Computed values

chalcopyrite magnesium silicon arsenide; DFT (r2SCAN); cell volume (16 atoms) 374.2 Å³
ZrYAs in I4/mmm; DFT (r2SCAN); volume of the unit cell (12 atoms) 265.4 Å³
Hg₃La₃Sb₄ in I4̄3d; r²SCAN+D4; volume of the conventional unit cell (40 atoms) 1145 Å³; volume per atom 28.62 Å³
Ag₂ScCa in P4/mmm; DFT (r2SCAN); unit cell volume (4 atoms) 89.36 Å³
CsCl-type AgSc; rSCAN; unit cell volume 39.84 Å³; number of formula units Z 1; volume per atom 19.92 Å³
Sc₂BaSe₄ in Pnma; r²SCAN+rVV10; cell volume (28 atoms) 717.1 Å³
TiRu₂Ge in Fm3̄m; optB88-vdW; cell volume V (16 atoms) 224.5 Å³; volume per atom 14.03 Å³
AuPd₄Mg₃ in Pmmm; DFT (r2SCAN); unit cell volume (Z = 1) 126.1 Å³; volume per atom 15.76 Å³
Ca₂Cs₂H₂Cl₃F in Cmcm; SevenNet-0+D3(BJ) (machine-learned potential); volume of the unit cell (40 atoms) 1016 Å³; volume per atom 25.41 Å³
ScMn4Zn4Ga4 in I4/mmm; DFT (r2SCAN); volume of the unit cell 399.9 Å³; number of atoms in the cell 26; volume per atom 15.38 Å³
Mg₂SrBaS₄ in Cm; DFT (r2SCAN); volume of the conventional unit cell (16 atoms) 402.7 Å³
Sn₈CdNi in C222; revPBE; unit cell volume 536.8 Å³; number of atoms in the cell 20
ReTe₂ (rhenium ditelluride) in P1̄; SevenNet-0+D3(BJ) (machine-learned potential); cell volume 288.5 Å³; number of formula units Z 4; volume per atom 24.04 Å³
Al₂PSb in I4̄2d; DFT (r2SCAN); unit cell volume (16 atoms) 392.8 Å³; volume per atom 24.55 Å³
Pt₂YGe₂ in P4/nmm; DFT (PBEsol); volume of the conventional unit cell 181.1 Å³; number of formula units Z 2
TcKCl₆ in I4̄; r²SCAN+rVV10; cell volume V (Z = 2) 430.7 Å³